Computed values

When mobile electrons in WYN3 (P21/m) is calculated with HSE06+SOC, the 300 K Seebeck coefficient when doped to 1e+18 carriers per cubic centimeter is -440 μV/K, the 300 K Seebeck coefficient when doped to 1e+19 carriers per cubic centimeter is -247 μV/K, the 300 K Seebeck coefficient when doped to 1e+20 carriers per cubic centimeter is -88 μV/K and the 300 K Seebeck coefficient when doped to 1e+21 carriers per cubic centimeter is -20 μV/K.

We ran r2SCAN+rVV10 on Al-Si-B-O-N glass (cation ratio Al:Si:B = 63:32:5, N/(N+O) = 0.33) (remark: a learned potential made the glass) and found that its Cahill-Pohl minimum thermal conductivity at 300 K is 1.4 W/mK, its high-temperature minimum thermal conductivity (Cahill model) is 1.9 W/mK, its longitudinal sound velocity is 8.08 km/s and its shear sound velocity is 4.57 km/s.